Calculated properties

| Compound | Symmetry | Case | Functional | Remark | Result |
|---|---|---|---|---|---|
| monoclinic HfO2 | P21/c | Ba on Hf's site next to Sc on Hf's site | DFT-HSE06 | the host may rearrange around Ba_Hf–Sc_Hf(0); the host may rearrange around Ba_Hf(+1); a lower state of Ba_Hf(+1) may be missing | binding energy E_b (positive = bound) for Ba_Hf⁺¹ + Sc_Hf⁻¹ -> (Ba_Hf-Sc_Hf)⁰ 0.98 eV |
| beta-Ga2O3 | C2/m | C on O's site next to Mg on Ga's site | DFT-r2SCAN | the host may rearrange around C_O–Mg_Ga(+1); the host may rearrange around C_O(+2) | binding energy E_b (positive = bound) for C_O⁺² + Mg_Ga⁻¹ -> (C_O-Mg_Ga)⁺¹ 0.87 eV |
| 4H-silicon carbide | P6_3mc, No. 186 | hydrogen–nitrogen defect pair (H_i–N_C) | DFT-r2SCAN | - | binding energy E_b (positive = bound) for N_C⁺¹ + H_i⁺¹ -> (N_C-H_i)⁺² -0.43 eV; binding energy E_b (positive = bound) for N_C⁺¹ + H_i⁻¹ -> (N_C-H_i)⁰ 0.74 eV |